Calculated properties

Nb₆MnRu (I4/mmm, tetragonal)
functional: r²SCAN
formation energy per atom: -0.09 eV per atom

Sr₂Mg₆Al₃ (P6̄2m, hexagonal)
functional: r²SCAN
formation energy per atom: -0.05 eV per atom

In₃AlPAs₃ (R3m, rhombohedral)
functional: TM
formation energy per atom: -0.21 eV per atom

MgHf2Au3 (P4/mmm)
functional: LDA
remark: doubtful: it includes the strain energy of another functional's geometry
formation energy per atom: -0.53 eV per atom

Ca2Au3 (Immm)
functional: r²SCAN
formation energy per atom: -0.80 eV per atom

ScGeTe4 (Cmc21)
functional: r2SCAN+D4
formation energy per atom: -0.57 eV per atom

Na₂BF₅ (I4₁/amd, tetragonal)
functional: r2SCAN+D3(BJ)
remark: doubtful: it includes the strain energy of another functional's geometry
formation energy per atom: -3.09 eV per atom

Ag2ZnSnSe3S (Cm)
functional: GGA-PBEsol
formation energy per atom: -0.32 eV per atom

NbSn₃S₂Se₆ (P3m1, trigonal)
functional: LDA
remark: doubtful: it relaxed to a cell whose proportions differ from the given one's by over 8%
formation energy per atom: -0.33 eV per atom

CaTe₃ (C2/m, monoclinic)
functional: r2SCAN+rVV10
formation energy per atom: -0.80 eV per atom

Sr₂NiF₆ (Cmce, orthorhombic)
functional: GGA-PBEsol
formation energy per atom: -3.09 eV per atom

Y₂PdPt₃Al₄ (P4̄m2, tetragonal)
functional: r²SCAN
formation energy per atom: -1.15 eV per atom

(Ta₀.₇₅V₀.₂₅)₂GaC (P6₃/mmc, hexagonal), random mixed crystal
functional: r²SCAN
formation energy per atom: -0.57 eV per atom

Pt2Ga (Fm-3m)
functional: r²SCAN
formation energy per atom: -0.56 eV per atom

Mg7Au2 (P-3m1)
functional: r²SCAN
formation energy per atom: -0.31 eV per atom

Hg₂SiSe₄ (I4̄2m, tetragonal)
functional: HSE
formation energy per atom: -0.41 eV per atom